First-principles data

When BiSAt (P21/m, No. 11) is calculated with r2SCAN+rVV10, the electron effective mass along b is 0.15 m0, the electron m* at 16° relative to [10−1] is 0.24 m0 and the electron m* at 19° relative to [101] is 1.3 m0.
When Mn7Fe(PO4)12 (P1, No. 1) is calculated with r2SCAN+U, the occupation n_3d per Mn atom is 4.7, the band center ε_3d − EF of occupied Mn states is -4.25 eV, the occupation n_3d per Fe atom is 5.6, the band center ε_3d − EF of occupied Fe states is -5.92 eV, the occupation n_3p per P atom is 1.0 and the band center ε_3p − EF of occupied P states is -5.12 eV.
We ran HSE06 on Cs2NpV3F12 (R-3m) and found that its computed bandgap energy is 0.00 eV.
When C16H14FeN6S4 (P-1, No. 2) is calculated with r2SCAN+rVV10 shifted to the HSE06 gap, the refractive index for 589 nm light polarised at an angle of 40° to the b-axis is 1.78, the n(589 nm) at 22° from c is 1.80 and the index of refraction at 589 nm along a principal axis tilted 25° from a is 2.06.
We ran PET-OMAD-S+D3(BJ) (machine-learned potential) on H4SnP2F2 (C2/m, No. 12) and found that its cell volume per atom is 13.5 Å³/atom.
We ran r2SCAN on CaAg5SbO6 (P-31c, No. 163) and found that its mean Bader charge on silver atoms is 0.53 e, its mean Bader charge on calcium atoms is 1.60 e, its mean Bader charge on antimony atoms is 3.01 e and its mean Bader charge on oxygen atoms is -1.21 e.
When the (112) surface of Ba2PtAu2 (Cmce) is calculated with r2SCAN (remark: perhaps lowered by a distortion), the surface energy γ is 0.57 J/m2.
When TaNb4Ga3 (I4/mcm, No. 140) is calculated with r2SCAN, the CIE 1976 lightness is 78, the CIE a* is -1, the colour coordinate b* is -1 and the C*ab is 1.
We ran r2SCAN on GdSiO (R-3m, No. 166) and found that its band gap pressure coefficient is -11.2 meV/GPa, its computed dE_g/d ln V is 1.21 eV, its computed logarithmic volume derivative of the minimum direct bandgap is -1.19 eV, its fractional change in magnetic moment per fractional change in volume is 0.01 and its bulk modulus −V(∂P/∂V) is 108 GPa.
When RbPbInCl4 (I4mm, No. 107) is calculated with HSE06, the computed bandgap energy is 3.38 eV.
We ran r2SCAN+rVV10 shifted to the HSE06 gap on TbH2I (R-3m, No. 166) and found that its RI (long-wavelength limit) is 2.42, its ion-clamped dielectric constant is 5.84, its optical constant n at 589 nm is 2.61, its long-wavelength birefringence is 0.087, its birefringence Δn at 589 nm is 0.188 and its photon energy hν at the 1 per micron onset of direct absorption is 2.66 eV.
We ran r2SCAN on Rh3Ir5 (Pmm2, No. 25) and found that its computed band gap with SOC is 0.00 eV.
We ran r2SCAN on MnCo4 (I4/m, No. 87) and found that its Mn local moment is 3.42 μB and its Co local moment is 1.92 μB.
We ran r2SCAN on the (110) face of Ag2Ga2Se3S (C2, No. 5) (Ag termination above Se, from the bulk band edges) and found that its surface ionisation energy is 5.51 eV.
We ran r2SCAN on Y3Pd8Au (R3m, No. 160) and found that its DOS at EF is 0.49 per eV per atom.
We ran r2SCAN on the (001) face of Zr4CuSi4 (C2/m, No. 12) (half a plane of Cu termination above ZrSi) and found that its WF is 4.02 eV.